First-principles data

Crystal  Space group  System  Theory  Result
trisilver phosphate  I4̄2m  conduction electrons  HSE06 with spin–orbit coupling  (S²σ/τ)_max at T = 300 K 2.7 ×10¹⁰ W/(m K² s); (S²σ/τ)_max at T = 600 K 7.5 ×10¹⁰ W/(m K² s); (S²σ/τ)_max at T = 900 K 14 ×10¹⁰ W/(m K² s)
Ta12V  R-3m  -  r²SCAN  electric field gradient (EFG) Vzz at vanadium nuclei 1.72 ×10²¹ V/m²; EFG asymmetry parameter η at the V site 0.00; V quadrupolar coupling magnitude 2.16 MHz; frequency of the uppermost V NQR line 0.462 MHz
AlAs₃Ga₂  C222  -  r²SCAN  directionally averaged hole effective mass (harmonic mean) 0.172 m0
F₆HgPb₂  Immm  -  HSE  computed minimum direct band gap 4.43 eV; computed band-gap energy (incl. SOC) 4.08 eV; computed SOC-corrected minimum direct gap 4.35 eV